Simulation summary

Calculations on C5H9LiO2 (No. 14) with r2SCAN+rVV10 yield an exfoliation energy of 9.9 meV/Å², an exfoliation energy of 6 meV/atom, a layer ionisation energy of 6.38 eV, a layer electron affinity of 0.66 eV and a layer thickness between outermost nuclei of 13.45 Å.

Calculations on 2H-tungsten disulfide with r2SCAN+rVV10 yield an exfoliation energy of 22.8 meV/Å², a depth of a free layer's highest filled level below the vacuum's of 5.96 eV, a net moment of a free layer of 0 μB per nm², a computed excess of a free layer's least direct gap over its band gap of 0.00 eV and a computed excess of a free layer's band gap over the crystal's of 0.84 eV.

Calculations on TlCl (thallium chloride) (No. 63) with r2SCAN+rVV10 yield an exfoliation energy of 21.1 meV/Å², an exfoliation energy of 104 meV/atom, a layer ionisation energy of 5.69 eV and a layer electron affinity of 1.81 eV.

Calculations on TeSe4 (No. 9) with r2SCAN+D4 yield an exfoliation energy of 13.8 meV/Å² and an exfoliation energy without the dispersion term of 3.5 meV/Å².